ZrSiSe (P4/nmm, tetragonal) was studied in DFT (r2SCAN), where its magnetic moment equals 0.00 μB per formula unit. Within DFT (PBE), TiTa₃O₈ (P2/m, monoclinic) (remark: another spin order may be lower) is found to have a total spin moment of 0.62 μB per formula unit. Within r²SCAN+rVV10, CaLaMgFeO₆ (Pc, monoclinic) is found to have a total spin moment per formula unit of 0.00 μB. Within DFT (r2SCAN), Ra₅BiSc₂O₇ (P4/mmm, tetragonal) is found to have a net moment per formula unit of 0.00 μB. Within vdW-DF, IrCo₂Ni (P2₁/m, monoclinic) (remark: another spin order may be lower) is found to have a total magnetic moment of 3.87 μB per formula unit. BaCr₂As₂ (I4/mmm, tetragonal) was studied in optB88-vdW, where its total magnetic moment per formula unit equals 0.00 μB. Within DFT (r2SCAN), Zn₂Ga₂O₅ (Cmcm, orthorhombic) is found to have a magnetic moment per formula unit of 0.00 μB. Within DFT (PBEsol), Tl₂Ga₂Te₃ (R3̄m, rhombohedral) is found to have a magnetic moment per formula unit of 0.00 μB. Within SCAN, NbV₃O₈ (Cmmm, orthorhombic) is found to have a total magnetic moment of 4.00 μB/formula unit. Within HSE06+D3, Hg₂CdSe₂S (Cmc2₁, orthorhombic) is found to have a net magnetic moment per f.u. of 0.00 μB. Fe₂MoO₆ (P4₂/mnm, tetragonal) was studied in r²SCAN+U, where its magnetic moment per formula unit equals 0.00 μB. Within hybrid DFT (HSE06), CuPt-ordered GaAlAs₂ is found to have a net moment per formula unit of 0.00 μB. Within r²SCAN+rVV10, Cs2Cu2TiTe4 (C222) is found to have a net magnetic moment of 0.00 μB/formula unit. Gd₆Al₉SiO₂₃N (C2, monoclinic) was studied in DFT (r2SCAN) (remark: the magnetic order is undecided), where its total moment μ_tot equals 7.00 μB per formula unit. NaFeO₂ (Fd3̄m, cubic) was studied in r²SCAN+U, where its total spin moment equals 0.00 μB/formula unit. Within r²SCAN+rVV10, CsNaLi6Si8O20 (C2/m) is found to have a magnetic moment of 0.00 μB/formula unit. PtAu₂ (Cmcm, orthorhombic) was studied in r²SCAN+rVV10, where its net moment per formula unit equals 0.00 μB. D024 ZrPd₃ was studied in r²SCAN+rVV10, where its magnetic moment per formula unit equals 0.00 μB. Within hybrid DFT (HSE06), CoNi8CuSn2 (P3m1) (remark: doubtful: the cell isn't fully relaxed; another spin order may be lower) is found to have a magnetic moment of 6.72 μB/formula unit. NaCrSe₂ (R3̄m, rhombohedral) was studied in DFT (r2SCAN), where its net magnetic moment equals 3.0 μB/formula unit. LiF (Fm-3m) was studied in PBE0, where its total spin moment per formula unit equals 0.00 μB. ScTiSbO₆ (Pbcn, orthorhombic) was studied in r²SCAN+rVV10, where its total spin moment equals 0.00 μB per formula unit. Within AM05, CoPdAu2In (P3m1) is found to have a magnetic moment of 0.00 μB/formula unit. Within DFT (PBEsol), TaCr₄Al₃ (P4/mmm, tetragonal) (remark: another spin order may be lower) is found to have a total moment μ_tot of 8.50 μB per formula unit.